Simulation summary

| Compound | Space group | Method | RI at 589 nm (polarization ⊥ c) | n<sub>c</sub>(589 nm) |
|---|---|---|---|---|
| Li2SrGeS4 | I-42m | r2SCAN shifted to the HSE06 gap | 2.23 | 2.21 |